Calculated properties

ZrMoGaC [P3m1] by HSE => density of states within about 0.4 eV of the Fermi level 0.343 states/eV per atom
C<sub>16</sub>H<sub>11</sub>Cl<sub>2</sub>NOS [P-1] by r²SCAN+rVV10 => field gradient Vzz (O) -14.5 ×10²¹ V/m², field gradient's asymmetry (O) 0.35, quadrupole coupling size (O) 8.96 MHz, highest NQR line (O) 2.63 MHz, field gradient Vzz (N) -6.74 ×10²¹ V/m², field gradient's asymmetry (N) 0.53
NaTl2MnCl6 [I4/m] by r²SCAN+U+rVV10 => electron mass (in the ab plane) 3.3 m_e, electron mass (along c) 11 m_e
MgCoSnO<sub>4</sub> [Imma] by r²SCAN+U => field gradient Vzz (Mg) 0.31 ×10²¹ V/m², field gradient's asymmetry (Mg) 0.41, quadrupole coupling size (Mg) 1.50 MHz, highest NQR line (Mg) 0.438 MHz, field gradient Vzz (Co) -10.5 ×10²¹ V/m², field gradient's asymmetry (Co) 0.77
Sn<sub>4</sub>Se<sub>3</sub>S(10-1) surface [Pm], Sn-terminated, with Sn and Se beneath by r²SCAN+rVV10 => mean surface energy 0.38 J/m², mean tensile surface stress averaged over directions 0.7 N/m
Cs2KVF6 [R-3m] by r²SCAN+U => isochoric specific heat at 298 K 0.477 J/(g K)
Al<sub>0.117</sub>In<sub>0.883</sub>N [P6<sub>3</sub>mc], configurationally random alloy by r²SCAN => formation energy -0.26 eV/atom
RbBiMnTe<sub>3</sub> [P2<sub>1</sub>/m] by r²SCAN+rVV10 => field gradient Vzz (Rb) -1.17 ×10²¹ V/m², field gradient's asymmetry (Rb) 0.33, quadrupole coupling size (Rb) 3.78 MHz, highest NQR line (Rb) 1.92 MHz, field gradient Vzz (Bi) -6.54 ×10²¹ V/m², field gradient's asymmetry (Bi) 0.21
K<sub>3</sub>SbO<sub>3</sub> [P2<sub>1</sub>3], T = 300 K by r²SCAN => cubic forces at classical thermal displacements percent of harmonic 24, four phonon percent of heat carrying phonons scattering 22, tunnelling percent of conductivity 37
SrPtTeO<sub>6</sub> [P312], -3% biaxial strain parallel to (0001) by GGA-PBEsol => lowest optical phonon at the zone centre (negative if imaginary) 123.0 cm⁻¹, mean electronic relative permittivity 4.305, long-wavelength refractive index (mean over directions) 2.075, birefringence (extraordinary less ordinary index) -0.371
Sr<sub>4</sub>InGa [P-1] by r²SCAN => states at the Fermi level per eV per atom of its element (Sr 4d) 0.32, states at the Fermi level per eV per atom of its element (In 5s) 0.012, states at the Fermi level per eV per atom of its element (In 5p) 0.62, states at the Fermi level per eV per atom of its element (Ga 4s) 0.008, states at the Fermi level per eV per atom of its element (Ga 4p) 0.46
a-SbSe (atomic ratio Sb:Se = 5:95) by r²SCAN+rVV10 (remark: a learned potential made the glass; this method failed its lab check; its conductivities tend to be low) => Allen-Feldman thermal conductivity at 300 K 0.128 W/(m K), thermal diffusivity at 300 K 0.101 mm²/s
La<sub>5</sub>AgSi<sub>3</sub> [P-62m] by r²SCAN => electrons per atom (filled shells, Si 3p) 3.0, band centre from the Fermi level (filled shells, Si 3p) -1.55 eV
ZnNiCr4S8 [F-43m] by HSE => electronic permittivity 8.22, refractive index 2.87, birefringence 0.000, reflectance below the gap 0.233, electronic polarisability 41.3 Å³ per formula unit
Ta<sub>2</sub>IrCo<sub>3</sub>Ni<sub>2</sub> [Cmmm] by MACE-MPA-0 (machine-learned potential) => volume 12.8 Å³/atom
Nb<sub>6</sub>Mo<sub>2</sub>WPt<sub>3</sub> [Immm] by AM05 => computed band gap 0.00 eV
Pd<sub>6</sub>CuZn<sub>2</sub> [P4<sub>2</sub>/mnm] by r²SCAN => colour CIELAB (L*) 81, colour CIELAB (a*) 1, colour CIELAB (b*) 3, colour CIELAB (C*) 3
SrZrSi<sub>2</sub>O<sub>7</sub> [C2], -1% biaxial strain parallel to (001) by r²SCAN => static dielectric constant 11.1
Sr<sub>2</sub>ZrPdO<sub>6</sub> [Fm-3m] by DFT-LDA => mean electronic relative permittivity 6.142, long-wavelength refractive index (mean over directions) 2.478, birefringence (extraordinary less ordinary index) 0.000
ReN<sub>2</sub> [P2<sub>1</sub>/c] by r²SCAN => resistivity times mean free path along worst axis 316 ×10⁻¹⁶ Ω m²
Na<sub>2</sub>Sb<sub>5</sub>O<sub>3</sub>(SCN)<sub>2</sub>F<sub>9</sub> [P-1] by r²SCAN+rVV10 => energy above hull 78 meV/atom, cohesive energy 4.24 eV/atom, density 4.13 g/cm³, formation energy with spin-orbit coupling -1.679 eV/atom
C<sub>13</sub>H<sub>10</sub>BrNO<sub>2</sub> [P-1] by r²SCAN+rVV10 shifted to the HSE06 gap => onset of direct absorption at 1 per μm 3.01 eV, computed onset above band gap 0.06 eV, onset of direct absorption at 10 per μm 3.25 eV, direct absorption at 589 nm 0.00 per μm, efficiency of an ideal solar cell 0.5 μm thick by direct absorption 4.2 %
TbRuB<sub>2</sub>(100) surface [Pnma], Tb-terminated, with 2 B beneath by r²SCAN => tensile surface stress averaged over directions 1.7 N/m
scheelite-type YCrO<sub>4</sub> by r²SCAN+U => vibrational free energy (50 K) 71 meV/atom, vibrational free energy (100 K) 70 meV/atom, vibrational free energy (200 K) 62 meV/atom, vibrational free energy (298 K) 46 meV/atom, vibrational free energy (600 K) -36 meV/atom, vibrational free energy (1000 K) -200 meV/atom
HfSe<sub>1.259</sub>S<sub>0.741</sub> [P-3m1], configurationally random alloy by HSE => computed band gap 1.39 eV
CoMo<sub>3</sub> [Immm], uniaxial [001] strain of +1%, laterally clamped by SevenNet-l3i5 (machine-learned potential) => lowest optical phonon at the zone centre (negative if imaginary) 71.46 cm⁻¹
FePt<sub>3</sub> [P6<sub>3</sub>/mmc] by r²SCAN => states at the Fermi level 0.59 per eV per atom
P6<sub>3</sub>/mmc Ti<sub>3</sub>AlC<sub>2</sub>(0001) on Fm-3m Co<sub>2</sub>MnAl(111) by r²SCAN+rVV10 => work of separation 4.64 J/m², shortest distance across 2.31 Å, contact potential 0.128 eV
InGa<sub>3</sub>P<sub>2</sub>Bi<sub>2</sub> [Pm] by AM05 => density of states within about 0.2 eV of the Fermi level 0.121 states/eV per atom
mercury beryllium telluride HgBeTe2 [#122], beryllium-site aluminum, growth conditions giving the lowest defect formation energy by r²SCAN+rVV10 with HSE06 band edges => formation energy with Fermi level in mid gap 0.46 eV
YCrO3 [Pnma], +1.6% uniaxial strain along [100], other dimensions held by r²SCAN (remark: not the ground state; doubtful: the result may have an error that comes from the set-up or the analysis) => mean electron effective mass 1.59 m_e
defect chalcopyrite ZnIn<sub>2</sub>Te<sub>4</sub>, mobile electrons by HSE06+SOC => highest power factor over relaxation time (300 K) 9.7 ×10¹⁰ W/(m K² s), highest power factor over relaxation time (600 K) 34 ×10¹⁰ W/(m K² s), highest power factor over relaxation time (900 K) 62 ×10¹⁰ W/(m K² s)